Computed values

tetragonal BaHI(001)/cubic In2O3(100) junction by r2SCAN+rVV10 -> interfacial work of separation 0.651 J/m2, minimum interfacial distance 2.50 Å, interfacial dipole shift -0.511 eV
Cu3SbS4 (Pmn21, No. 31), sulfur monovacancy (VS), site 2a at 0 0.18 0.64, in the growth that favours it most by r2SCAN with HSE06 band edges (remark: further charges may be stable) -> formation energy with the Fermi level at midgap 0.73 eV
LiSi2N3 (Cmc21, No. 36), lithium-on-silicon antisite (LiSi), in the growth that favours it most by r2SCAN with HSE06 band edges -> ΔEf(q = -2) with the Fermi energy at the VBM 9.05 eV, ΔEf(q = -3) with the Fermi energy at the VBM 12.41 eV
beta-ThNi2P2 by DFT-r2SCAN -> Fermi-level density of states 0.43 per eV per atom
La3Au2 (R-3c, No. 167) by WC -> calculated band gap 0.00 eV
alpha-Si3N4 (P31c, No. 159), boron on the silicon site (BSi), site 6c at 0.09 0.83 0.29 by DFT-HSE06 (remark: further charges may be stable) -> zero-phonon line (ZPL) for electron capture at q = 0 5.22 eV, relaxation energy E_rel (electron capture, initial charge 0) 0.83 eV, ⟨ħω⟩ (e⁻ capture, initial q = 0) 93 meV, Huang–Rhys factor (lower bound) for electron capture in the 0 charge state 9.0, classical barrier for nonradiative electron capture in the 0 charge state 5.76 eV, emission peak energy for radiative electron capture in charge state 0 4.39 eV
Y5PdAl4 (P4/mmm), (110) surface, 5.0 Å film by DFT-PBEsol -> E_vac − EF 3.09 eV
BaWN3 (P21/c, No. 14) by an optimally tuned hybrid (PBE-based, with a spin-orbit correction) -> calculated energy difference ΔEg between the smallest direct and fundamental band gaps using the optimally tuned (OT) hybrid 0.04 eV
chalcopyrite AgGaSe2 by DFT-r2SCAN -> formation energy per atom -0.54 eV atom⁻¹; vs experimental value: formation enthalpy -239.4 kJ/mol (298 K, EMF)
CsRbZnBr4 (P21/m) by r2SCAN+rVV10 -> rms vibrational amplitude of Zn in the a direction at 298 K 0.170 Å, rms displacement u_rms of Zn along [010] at T = 298 K 0.173 Å, √⟨u_c²⟩ of Zn at 298 K 0.157 Å, rms vibrational amplitude of Br in the a direction at 298 K 0.194 Å, rms displacement u_rms of Br along [010] at T = 298 K 0.221 Å, √⟨u_c²⟩ of Br at 298 K 0.181 Å
Tm3NiRhIn4(11-20) slab (P-6, No. 174), no spin by r2SCAN+rVV10 -> specific surface energy 1.57 J/m2
Ca3Fe2Pd2As4 (C2/m), double counting: fixed, bands: r2scan, kelvin: 600 by r2SCAN+DMFT at 600 K with a fixed double counting, paramagnetic -> DMFT gap in the paramagnetic phase 0.0 eV, max. long-lived local moment mz (DMFT, PM phase) 2.16 Bohr magnetons, largest instantaneous local magnetic moment along one axis from DMFT 2.55 Bohr magnetons